crystal, space group, method, result
Ga9NiSm2Ge2, "P4/nmm, tetragonal", DFT-r2SCAN, resistivity times mean free path along worst axis 62.7 ×10⁻¹⁶ Ω m²
Bi2RbF8, "C2/m, monoclinic", DFT-r2SCAN, resistivity times mean free path along worst axis 125 ×10⁻¹⁶ Ω m²
Ga3ZnBa, "I-4m2, tetragonal", DFT-r2SCAN, resistivity times mean free path along worst axis 21.6 ×10⁻¹⁶ Ω m²
Sc6P2S, "P2_1/c, monoclinic", DFT-r2SCAN, resistivity times mean free path along worst axis 33.6 ×10⁻¹⁶ Ω m²
VTi2B4, "Immm, orthorhombic", DFT-r2SCAN, resistivity times mean free path along worst axis 17.9 ×10⁻¹⁶ Ω m²
Ga2InSc6, "Immm, orthorhombic", DFT-r2SCAN, resistivity times mean free path along worst axis 60.5 ×10⁻¹⁶ Ω m²
Pd12NbCa3, "P4/mmm, tetragonal", DFT-r2SCAN, resistivity times mean free path along worst axis 23.8 ×10⁻¹⁶ Ω m²
Ag4Sb, "I4/m, tetragonal", DFT-r2SCAN, resistivity times mean free path along worst axis 17.8 ×10⁻¹⁶ Ω m²
Ni4SrBaSi2, "P-6m2, hexagonal", DFT-r2SCAN, resistivity times mean free path along worst axis 289 ×10⁻¹⁶ Ω m²
Mg6IrCu5, Cmmm, DFT-r2SCAN, resistivity times mean free path along worst axis 10.8 ×10⁻¹⁶ Ω m²
Na4Mn3TaS8, R-3m, DFT-r2SCAN, resistivity times mean free path along worst axis 272 ×10⁻¹⁶ Ω m²; spin polarisation of current 21 %
AlY6Te3Se2, "C2/m, monoclinic", r2SCAN+rVV10, resistivity times mean free path along worst axis 45.4 ×10⁻¹⁶ Ω m²
La2RuSn4, Amm2, DFT-r2SCAN, resistivity times mean free path along worst axis 50.6 ×10⁻¹⁶ Ω m²
m-Al13Co4, "C2/m, monoclinic", DFT-r2SCAN, resistivity times mean free path along worst axis 39.3 ×10⁻¹⁶ Ω m²
VZrAs, "Pnma, orthorhombic", DFT-r2SCAN, resistivity times mean free path along worst axis 94.9 ×10⁻¹⁶ Ω m²
SnPt6Ba2Si, "C2/m, monoclinic", DFT-r2SCAN, resistivity times mean free path along worst axis 41.1 ×10⁻¹⁶ Ω m²